AlGaIn2O6 (#146) was studied in MACE-MPA-0+D3(BJ) (machine-learned potential), where its cell volume (hexagonal axes) equals 323.3 Å³ and its number of formula units Z equals 3. La2CuAlO6 (R32) was studied in HSE06, where its volume of the unit cell (hexagonal axes, Z = 6) equals 669.6 Å³. Within r2SCAN, Al4Cu (#187) is found to have a unit-cell volume of 149.2 Å³, a number of atoms in the cell of 10 and a volume per atom of 14.92 Å³. AgMgTi4Zr6 (#139) was studied in HISS, where its volume of the conventional unit cell equals 497.8 Å³ and its number of atoms in the cell equals 24.